Computed values

[optB88-vdW] CdZnHg2SeTe3 [Cm, #8]: volume of the unit cell = 539.2 Å³, number of formula units Z = 2, volume per atom = 33.70 Å³
[SevenNet-0 (machine-learned potential)] Ti9Se2 [Pbam, #55]: volume of the unit cell (22 atoms) = 366.5 Å³, volume per atom = 16.66 Å³
[DFT-PBEsol] TaV2N [C2/m]: volume of the unit cell = 96.96 Å³, number of formula units Z = 2
[optB88-vdW] Hf3TaBi2As2 [P3m1, #156]: cell volume V = 180.2 Å³, number of formula units Z = 1, volume per atom = 22.53 Å³
[DFT-r2SCAN] NbMoCo3Al3 [Pmm2]: conventional cell volume = 109.4 Å³, number of atoms in the cell = 8
[DFT-r2SCAN] silicon dicarbide [P4_2/mmc, #131]: volume of the unit cell (6 atoms) = 68.52 Å³
[PBE+D3(BJ)] Hf4ZrSe10 [C2/m]: unit-cell volume = 726.8 Å³, number of atoms in the cell = 30
[DFT-PBEsol] SrHfN2O8 [P-3, #147]: volume of the conventional unit cell (Z = 1) = 136.5 Å³
[DFT-r2SCAN] Be4SiP4 [P6_3mc, #186]: unit cell volume (18 atoms) = 264.6 Å³
[PET-OMat-S (machine-learned potential)] In2Ga3AlN6 [Cm, #8]: unit cell volume = 308.5 Å³, number of atoms in the cell = 24, volume per atom = 12.85 Å³
[DFT-HSE06] ScVB2O6 [R-3]: unit-cell volume (hexagonal axes) = 284.3 Å³, number of atoms in the cell = 30
[DFT-r2SCAN] Cs5MnO4 [P-1]: volume of the conventional unit cell = 543.2 Å³, number of formula units Z = 2
[BLYP] AgSnBi [F-43m]: volume of the conventional unit cell (Z = 4) = 368.5 Å³
[DFT-r2SCAN] ScAgCuZn [F-43m, #216]: conventional cell volume = 255.6 Å³, number of atoms in the cell = 16
[DFT-PBEsol] AuIn [P4/mmm, #123]: unit cell volume = 39.81 Å³, number of atoms in the cell = 2
[DFT-r2SCAN] BaAs3 [C2/m]: unit cell volume (16 atoms) = 449.0 Å³